First-principles data

formula  space group  theory  remark  result  lab value
aluminium antimonate (AlSbO4)  P-421m  the RPA on formation and cohesion (on r²SCAN's orbitals)  -  compound formation energy from RPA total energies -2.36 eV/atom; RPA cohesive energy 4.99 eV/atom  -
tripotassium antimonide (K3Sb)  P63/mmc  the RPA on formation and cohesion (on r²SCAN's orbitals)  -  compound formation energy from RPA total energies -0.52 eV/atom  formation enthalpy = -45 kcal/mol (Na3Bi type, 298 K)
CuPdS2  P42/mmc  the RPA on formation and cohesion (on r²SCAN's orbitals)  -  compound formation energy from RPA total energies -0.269 eV/atom; RPA cohesive energy 3.34 eV/atom  -
Ti3SnO8  P2  the RPA on formation and cohesion (on r²SCAN's orbitals)  from hcp Ti and white Sn  compound formation energy from RPA total energies -2.87 eV/atom  -